At the DFT (r2SCAN) level, VPt₆Sn in #123 shows a shear modulus of 77.3 GPa, a Young's modulus of 209 GPa, a Poisson ratio of 0.35, a density of 17.9 g/cm³, a hydrostatic bulk modulus of 234 GPa and a universal anisotropy index of 0.16.